DFT results

K2BaMnV2O8 in P-3m1; r²SCAN+U; unit-cell volume (Z = 1) 207.8 Å³
Ag5CdCl8 in I-4; r²SCAN+rVV10; unit-cell volume 610.7 Å³; number of formula units Z 2
GeSb4Se4 in P-3m1; r²SCAN+D4; unit-cell volume 247.8 Å³; number of formula units Z 1
yttrium platinum silicide YPt2Si in P63/mmc; PET-OMat-S (machine-learned potential); unit-cell volume (8 atoms) 147.4 Å³
potassium copper sulfide KCuS in P63/mmc; r²SCAN+rVV10; unit-cell volume 126.4 Å³; number of formula units Z 2
Hf3Nb2Si3 in P63/mcm; r2SCAN; unit-cell volume (Z = 2) 278.9 Å³; volume per atom 17.43 Å³
Hf7ZrO16 in Fm-3m; r²SCAN0; unit-cell volume 1024 Å³; number of formula units Z 4
ZnBeSiO4 in R3; HSE06; unit-cell volume (hexagonal axes) 1319 Å³; number of formula units Z 18